compound  space group  case  method  volume [Å³ per atom]
HfSnGe2O8  Cmmm  -  r2SCAN  11
Nb2PtS8Ti  P3m1  -  HSE06+D3(BJ)  18
InNb6Te3Se5  P-6  -  r2SCAN  22
Hf2PtSe8Sn  P2/m  uniaxial [100] strain of -2.4%  r2SCAN+D3(BJ)  25